Simulation summary

Ga$_{4}$O$_{9}$Tl$_{2}$ (P3c1, no. 158)
functional: DFT-r2SCAN
unit-cell volume: 326.1 Å³
number of atoms in the cell: 30
volume per atom: 10.87 Å³

STeZn$_{2}$ (I$\bar{4}$2d, no. 122)
functional: Stillinger-Weber (force field)
unit cell volume: 386.8 Å³
number of formula units Z: 4